Simulation summary

Within r²SCAN + spin-orbit coupling, orthorhombic NbRhGe (Pnma) (remark: The undoped crystal's own electrons and holes change the coefficient by 10 μV/K or more up to 10²¹ per cm³ at 300 K, up to 10²¹ at 600 K and up to 10²¹ at 900 K, and the second set's often at heavier doping and lower temperature too. Those values hang on the overlap, and on giving electrons and holes the same relaxation time. HSE06 gives these bands no gap) is found to have an undoped conductivity σ along lattice vector c divided by scattering time τ at room temperature of 37 ×10¹⁸ per Ω m s, an undoped conductivity σ along lattice vector c divided by scattering time τ at 600 K of 39 ×10¹⁸ per Ω m s and an undoped conductivity σ along lattice vector c divided by scattering time τ at 900 K of 43 ×10¹⁸ per Ω m s.
triclinic Ca2AgCuF8 (P-1) was studied in DFT (r2SCAN), where its local magnetic moment on Ag equals 0.58 μB and its local magnetic moment on Cu equals -0.76 μB.
Within hybrid DFT (HSE06), monoclinic C4H12CuN2O4 (P21/c) is found to have a magnitude of the largest Cu magnetic moment within atomic spheres of 0.71 μB.
tetragonal WAlSi (I4mm) was studied in DFT (r2SCAN), where its zz component of the W electric-field-gradient tensor in its principal axis system equals -5.25 ×10²¹ V/m², its EFG asymmetry parameter η at the W site equals 0.00, its zz component of the Al electric-field-gradient tensor in its principal axis system equals -1.94 ×10²¹ V/m², its EFG asymmetry parameter η at the Al site equals 0.00, its magnitude of CQ(Al) equals 6.89 MHz and its Al NQR frequency ν_NQR (highest line) equals 2.07 MHz.
rhombohedral HgZn3STe3 (R3m) (+1.5% (0001) biaxial strain) was studied in Stillinger-Weber (force field), where its cell volume per atom equals 27.5 Å^3/atom.
Within DFT (r2SCAN), HfGa2 (Cmmm) is found to have an unscreened intraband plasma energy of 4.43 eV, a lowest principal unscreened plasma frequency of 3.69 eV, a ħω of the lowest plasmon of 15.66 eV, a total solar absorptance of an opaque surface of 42 %, a T_vis of a 10 nm film of 17 % and a hyperbolic bandwidth of 0.00 eV.
Within r²SCAN+U, monoclinic Sr3Cr2O8 (C2) is found to have a bulk modulus B of 89 GPa.
TiMnAs2 (P-3m1) was studied in r²SCAN + spin-orbit coupling, where its Ti orbital moment for magnetization along the c axis equals -0.010 μB, its As orbital moment for magnetization along the c axis equals 0.002 μB, its orbital moment μL of Ti for spins parallel to the a axis equals -0.005 μB and its orbital moment μL of As for spins parallel to the a axis equals 0.002 μB.
orthorhombic La5Bi4Te (Immm) was studied in r²SCAN+rVV10, where its ρ_calc equals 7.69 g/cm³, its formation energy ΔEcp relative to the most competing phases equals 3 meV/atom, its energy of cohesion equals 4.82 eV atom⁻¹ and its total density of states (TDOS) at EF equals 0.29 per eV per atom.
Within HSE06 + spin-orbit coupling, conduction electrons in orthorhombic SrCaSi (Pnma) is found to have a thermoelectric power at room temperature and a carrier density of 1e+18 cm⁻³ of -363 μV/K, a thermoelectric power at room temperature and a carrier density of 1e+19 cm⁻³ of -176 μV/K, a thermoelectric power at room temperature and a carrier density of 1e+20 cm⁻³ of -51 μV/K and a thermoelectric power at room temperature and a carrier density of 1e+21 cm⁻³ of -40 μV/K.
Within BLYP, the (0001) surface plane of hexagonal LaH3O3 (film 9.5 angstroms in thickness) is found to have a surface ionization potential of 5.22 eV.
Within HSE12s, the (100) surface plane of B19 TiPd (Pmma) (film 6.8 angstroms in thickness) is found to have an electron work function of 4.00 eV.